DFT results

r2SCAN and HSE06 predicts that monoclinic GdRuO4 (C2/c) has a strongest infrared line of 491 cm-1, a strongest infrared line's intensity of 1436 km/mol, a total infrared intensity of 6822 km/mol and a highest polar longitudinal frequency of 770 cm-1.
r2SCAN+U and HSE06 gives Ni2PtF8 (C2/m) a strongest infrared line of 557 cm-1, a strongest infrared line's intensity of 638 km/mol, a total infrared intensity of 2494 km/mol and a highest polar longitudinal frequency of 654 cm-1.
r2SCAN+rVV10 and r2SCAN predicts that tetragonal Tl3PbCl5 (P41) has a strongest infrared line of 96 cm-1, a strongest infrared line's intensity of 321 km/mol, a total infrared intensity of 1845 km/mol and a highest polar longitudinal frequency of 204 cm-1.
r2SCAN+rVV10 and r2SCAN gives hexagonal KZnSb (P-6m2) a strongest infrared line of 215 cm-1, a strongest infrared line's intensity of 308 km/mol, a total infrared intensity of 414 km/mol and a highest polar longitudinal frequency of 231 cm-1.
PBEsol+U gives triclinic Li4IrO5 (P-1) a strongest infrared line of 346 cm-1, a strongest infrared line's intensity of 768 km/mol, a total infrared intensity of 7581 km/mol and a highest polar longitudinal frequency of 718 cm-1.
DFT (r2SCAN) gives triclinic SrCaB5O9Cl·H2O (P1) a strongest infrared line of 976 cm-1, a strongest infrared line's intensity of 2369 km/mol, a total infrared intensity of 17132 km/mol and a highest polar longitudinal frequency of 3503 cm-1.
r2SCAN+rVV10 and r2SCAN gives orthorhombic Ba4TeSe2S (Imma) a strongest infrared line of 99 cm-1, a strongest infrared line's intensity of 211 km/mol, a total infrared intensity of 1814 km/mol and a highest polar longitudinal frequency of 197 cm-1.
r2SCAN+rVV10 and r2SCAN gives CuInGa4Se8 (P-42m) a strongest infrared line of 250 cm-1, a strongest infrared line's intensity of 690 km/mol, a total infrared intensity of 2583 km/mol and a highest polar longitudinal frequency of 285 cm-1.
DFT (r2SCAN) predicts that triclinic SrLa5F17 (P1) has a strongest infrared line of 153 cm-1, a strongest infrared line's intensity of 557 km/mol, a total infrared intensity of 7183 km/mol and a highest polar longitudinal frequency of 458 cm-1.
r2SCAN+rVV10 and r2SCAN predicts that tetragonal lithium hydroxide (P4/nmm) has a strongest infrared line of 345 cm-1, a strongest infrared line's intensity of 477 km/mol, a total infrared intensity of 1015 km/mol and a highest polar longitudinal frequency of 3839 cm-1.
r2SCAN and HSE06 gives Lu2Cu(SO4)2(TeO3)2 (P-1) a strongest infrared line of 1163 cm-1, a strongest infrared line's intensity of 2464 km/mol, a total infrared intensity of 15224 km/mol and a highest polar longitudinal frequency of 1235 cm-1.
DFT (r2SCAN) predicts that monoclinic LiBa2B5O10 (P21/m) has a strongest infrared line of 925 cm-1, a strongest infrared line's intensity of 1926 km/mol, a total infrared intensity of 14272 km/mol and a highest polar longitudinal frequency of 1499 cm-1.
r2SCAN+rVV10 and r2SCAN gives Janus SnSeS (P3m1) a strongest infrared line of 193 cm-1, a strongest infrared line's intensity of 707 km/mol, a total infrared intensity of 1006 km/mol and a highest polar longitudinal frequency of 329 cm-1.
DFT (r2SCAN) gives rhombohedral TlBS2 (R-3m) a strongest infrared line of 570 cm-1, a strongest infrared line's intensity of 369 km/mol, a total infrared intensity of 1582 km/mol and a highest polar longitudinal frequency of 744 cm-1.
DFT (r2SCAN) gives layered perovskite La2Ag2Ti3O10 a strongest infrared line of 232 cm-1, a strongest infrared line's intensity of 4999 km/mol, a total infrared intensity of 25027 km/mol and a highest polar longitudinal frequency of 863 cm-1.
r2SCAN+rVV10 and r2SCAN gives rhombohedral C18H6Ca3O12 (R-3) a strongest infrared line of 1371 cm-1, a strongest infrared line's intensity of 5856 km/mol, a total infrared intensity of 19380 km/mol and a highest polar longitudinal frequency of 3173 cm-1.